{"compound": "Al2Cd2Sr", "space_group": "I4/mmm", "method": "r2SCAN+rVV10", "flat-surface solar absorptance [%]": 39, "−Re(ε)/Im(ε) at a wavelength of 300 nm": 1.10}
{"compound": "MgS2", "space_group": "Pa-3", "method": "PBEsol", "PBEsol orientation-averaged coefficient of linear thermal expansion α at 300 K in the full quasiharmonic approximation [ppm/K]": 11.9, "PBEsol thermal expansion mode cancellation ratio −α_neg/α_pos at 300 K [%]": 0.0}